[r²SCAN] fluorite-type PtGa2 (Fm-3m): electrical resistivity of a square nanowire 8 nm wide at 300 K (r2SCAN) = 21.1 micro-ohm cm
[r²SCAN] Au-Cd compound AuCd3 (No. 221): electrical resistivity of a square nanowire 8 nm wide at 300 K (r2SCAN) = 19.0 micro-ohm cm
[r²SCAN] Th-Pd compound ThPd2 (No. 139): electrical resistivity of a square nanowire 8 nm wide at 300 K (r2SCAN) = 19.4 micro-ohm cm
[r²SCAN] scandium ruthenium telluride ScRuTe (No. 216): electrical resistivity of a square nanowire 8 nm wide at 300 K (r2SCAN) = 55.8 micro-ohm cm
[r²SCAN] TiAsTe (No. 71): electrical resistivity of a square nanowire 8 nm wide at 300 K (r2SCAN) = 88.0 micro-ohm cm
[r²SCAN] YSiH (No. 141): electrical resistivity of a square nanowire 8 nm wide at 300 K (r2SCAN) = 73.2 micro-ohm cm
[r²SCAN] LaNi2B2C (I4/mmm): electrical resistivity of a square nanowire 8 nm wide at 300 K (r2SCAN) = 25.9 micro-ohm cm
[r²SCAN] OsIr7Al8 (Pm-3m): electrical resistivity of a square nanowire 8 nm wide at 300 K (r2SCAN) = 24.7 micro-ohm cm, charge-carrier thermal conductivity κe (300 K) = 380 W/(m·K)
[r²SCAN] Li-Al compound Li3Al2 (No. 166): electrical resistivity of a square nanowire 8 nm wide at 300 K (r2SCAN) = 28.3 micro-ohm cm
[r²SCAN] Ta-Re-Os compound Ta2ReOs (No. 225): electrical resistivity of a square nanowire 8 nm wide at 300 K (r2SCAN) = 59.0 micro-ohm cm
[r²SCAN] strontium fluoride SrF (No. 129): electrical resistivity of a square nanowire 8 nm wide at 300 K (r2SCAN) = 20.2 micro-ohm cm
[r²SCAN] AcNiGe2Si (I4mm): electrical resistivity of a square nanowire 8 nm wide at 300 K (r2SCAN) = 23.8 micro-ohm cm
[r²SCAN] ZrSiAs (No. 129): electrical resistivity of a square nanowire 8 nm wide at 300 K (r2SCAN) = 31.1 micro-ohm cm
[r²SCAN] Rh-Cd-In compound Rh2CdIn (No. 225): electrical resistivity of a square nanowire 8 nm wide at 300 K (r2SCAN) = 24.5 micro-ohm cm
[r²SCAN] sodium magnesium germanide Na4MgGe (No. 129): electrical resistivity of a square nanowire 8 nm wide at 300 K (r2SCAN) = 29.7 micro-ohm cm
[r²SCAN] CaNi2B2N (I4/mmm): electrical resistivity of a square nanowire 8 nm wide at 300 K (r2SCAN) = 35.3 micro-ohm cm
[r²SCAN] Lu3As2Te (Immm): electrical resistivity of a square nanowire 8 nm wide at 300 K (r2SCAN) = 33.2 micro-ohm cm
[r²SCAN] potassium barium niobium oxide KBaNb2O6 (No. 123): electrical resistivity of a square nanowire 8 nm wide at 300 K (r2SCAN) = 35.6 micro-ohm cm
[r²SCAN] ytterbium ruthenium arsenide YbRu2As2 (No. 139): electrical resistivity of a square nanowire 8 nm wide at 300 K (r2SCAN) = 26.4 micro-ohm cm
[r²SCAN] La2CCl (R-3m): electrical resistivity of a square nanowire 8 nm wide at 300 K (r2SCAN) = 49.7 micro-ohm cm
[r²SCAN] YThB2N2 (Amm2): electrical resistivity of a square nanowire 8 nm wide at 300 K (r2SCAN) = 16.7 micro-ohm cm
[r²SCAN] La-Ga-Al compound LaGa2Al2 (No. 139): electrical resistivity of a square nanowire 8 nm wide at 300 K (r2SCAN) = 27.9 micro-ohm cm
[r²SCAN] Pa-Hf-Co-Sn compound Pa3HfCo4Sn4 (No. 215): electrical resistivity of a square nanowire 8 nm wide at 300 K (r2SCAN) = 130.6 micro-ohm cm
[r²SCAN] lanthanum cobalt beryllium phosphide LaCoBeP2 (No. 119): electrical resistivity of a square nanowire 8 nm wide at 300 K (r2SCAN) = 55.9 micro-ohm cm